Simulation summary

- Zr2TiNi4Sb4 [Pm, No. 6]: r²SCAN net magnetic moment per f.u. 0.00 μ_B
- Sr2RuHgO6 [C2/m, No. 12]: GGA-PBEsol (remark: another spin order may be lower) net magnetic moment per f.u. 2.00 μ_B
- PtHg2 [P-3m1]: optB86b-vdW net magnetic moment per f.u. 0.00 μ_B
- PbCdF4 [P2/c]: r²SCAN net magnetic moment per f.u. 0.00 μ_B
- LiCuGa2S4 [I-4, No. 82]: HSE06+D3 net magnetic moment per f.u. 0.00 μ_B
- NiHfTe4 [P31m, No. 157]: r2SCAN+rVV10 net magnetic moment per f.u. 0.00 μ_B
- EuMgF4 [Cmc21]: r2SCAN+rVV10 (remark: the magnetic order is undecided) net magnetic moment per f.u. 7.00 μ_B
- double perovskite La2MnTiO6: r2SCAN+U net magnetic moment per f.u. 0.00 μ_B
- LiCaP [Pnma]: r2SCAN+U net magnetic moment per f.u. 0.00 μ_B
- Th3P4-type Th3Sb4: r2SCAN+rVV10 net magnetic moment per f.u. 0.00 μ_B
- cubic perovskite YRh3B: r²SCAN (remark: the magnetic order is undecided) net magnetic moment per f.u. 0.54 μ_B
- CoScO3 [Ibca, No. 73]: r²SCAN net magnetic moment per f.u. 0.00 μ_B
- BeSc2SiN4 [P2_1, No. 4]: r²SCAN net magnetic moment per f.u. 0.00 μ_B
- ZrS2Br2 [C2/m, No. 12]: r2SCAN+rVV10 net magnetic moment per f.u. 0.00 μ_B
- HgAsO3I [P-1, No. 2]: r2SCAN+rVV10 net magnetic moment per f.u. 0.00 μ_B
- CsMn2P2 [I4/mmm, No. 139]: r²SCAN (remark: other calculations of this phase find no net moment) net magnetic moment per f.u. 4.09 μ_B
- AuSnF3 [I4/mmm]: r2SCAN+rVV10 net magnetic moment per f.u. 0.00 μ_B
- Mg2MnHgTe4 [P3m1, No. 156]: r²SCAN (remark: not the ground state) net magnetic moment per f.u. 5.00 μ_B
- Eu4La4Sb3As [Amm2, No. 38]: GGA-PBEsol (remark: another spin order may be lower) net magnetic moment per f.u. 29.30 μ_B
- BeCdGe2P4 [I-4, No. 82]: HSE net magnetic moment per f.u. 0.00 μ_B
- V3GeO8 [C2, No. 5]: r²SCAN (remark: another spin order may be lower) net magnetic moment per f.u. 3.0 μ_B
- Na5Cu4O9 [C2/m, No. 12]: r²SCAN net magnetic moment per f.u. 0.00 μ_B
- CsMgMnCl6 [C2, No. 5]: r2SCAN+U+rVV10 net magnetic moment per f.u. 4.00 μ_B
- TiCr3Al2C2 [P3m1]: r²SCAN net magnetic moment per f.u. 0.00 μ_B